{"formula": "TiSe₂I₂", "sg": "P-1", "xc": "r²SCAN+rVV10", "formation energy relative to the convex hull [meV/atom]": 22, "cohesive energy [eV atom⁻¹]": 3.44, "volumetric mass density [g/cm^3]": 5.09, "formation energy with SOC [eV atom⁻¹]": -0.789}
{"formula": "Ba2SrCaPt", "sg": "P4/mmm", "xc": "DFT-r2SCAN", "mean atomic volume [Å³/atom]": 47.4}
{"formula": "K₃ScSb₂", "sg": "Ibam", "xc": "r²SCAN+rVV10", "elastic modulus c11 [GPa]": 19.0, "elastic modulus c12 [GPa]": 12.9, "elastic modulus c13 [GPa]": 7.6, "elastic modulus c22 [GPa]": 28.2, "elastic modulus c23 [GPa]": 14.3, "elastic modulus c33 [GPa]": 36.9}
{"formula": "Y₂Ti₂GeSi", "sg": "P4mm", "xc": "DFT-r2SCAN", "modulus of elasticity in shear [GPa]": 62.0, "Young's modulus [GPa]": 152, "transverse contraction ratio": 0.23, "volumetric mass density [g/cm^3]": 4.96, "B [GPa]": 92.4, "universal anisotropy index (5G_V/GR + KV/KR − 6)": 0.55}
{"formula": "GaVI₄", "sg": "P2/m", "xc": "DFT-HSE06", "theoretical band gap Eg [eV]": 0.13}
{"formula": "GaAl₄N₅", "sg": "Immm", "case": "at 9 GPa", "xc": "DFT-r2SCAN", "lowest optical-branch frequency at the BZ center (negative for an imaginary mode) [cm-1]": 174.3, "mean phonon thermal conductivity κph at a temperature of 300 K [W/(m K)]": 41.55, "isotropic average of the lattice thermal conductivity tensor at 300 K in the absence of isotopic disorder [W/(m K)]": 41.89}
{"formula": "Ti₃RhPt₂", "sg": "P4/mmm", "xc": "TM", "formation enthalpy [eV atom⁻¹]": -0.80}
{"formula": "PbSe(100) [Fm-3m]/TiO₂(100) [P4₂/mnm]", "xc": "r²SCAN+rVV10", "interfacial work of separation [J/m²]": 0.342, "shortest interfacial contact distance [Å]": 2.90, "potential step due to the interface dipole [eV]": -0.818}
{"formula": "YScO3", "sg": "Imma", "xc": "DFT-r2SCAN", "theoretical band gap Eg [eV]": 4.20, "expt.": "YScO3 (phase not stated): band gap 5.8 eV (film, co-sputtered on Ge)"}
{"formula": "ZnPdF₆", "sg": "R-3", "case": "vacancy on the Pd sublattice", "xc": "r²SCAN with HSE06 band edges", "remark": "further charges may be stable", "unpaired-spin count for q = 0": 4, "unpaired-spin count for q = -3": 1}
{"formula": "Ca₆VN₅", "sg": "P6₃/mcm", "case": "temp. 300 K", "xc": "DFT-r2SCAN", "lattice thermal conductivity along the a axis [W/(m K)]": 2.9, "lattice contribution to the b-axis thermal conductivity [W/(m K)]": 2.9, "c-axis lattice thermal conductivity [W/(m K)]": 4.2}
{"formula": "Bi₂NiO₆", "sg": "P4₂/mnm", "xc": "r²SCAN+U", "remark": "may be too low, without LO-TO splitting", "phonon cutoff frequency [cm-1]": 670}
{"formula": "Ca3Mn2O5", "sg": "Immm", "xc": "r²SCAN+rVV10", "formation enthalpy [eV atom⁻¹]": -2.72}
{"formula": "LiNpTi₂O₈", "sg": "C2/m", "xc": "DFT-HSE06", "theoretical minimum vertical gap between the valence and conduction bands [eV]": 2.60, "theoretical energy gap including spin-orbit interaction [eV]": 2.23, "theoretical min. direct gap (incl. SOC) [eV]": 2.26}
{"formula": "SrPt₂Al", "sg": "R-3m", "case": "(0001) slab, Sr-terminated, with 3 Pt beneath", "xc": "DFT-r2SCAN", "E_vac − EF [eV]": 2.03}
{"formula": "SrCaSi", "sg": "Pnma", "case": "(001) surface, ending in Sr over Si", "xc": "DFT-r2SCAN", "vertical relaxation of surface strontium (negative towards the centre of the slab) [Å]": -0.06}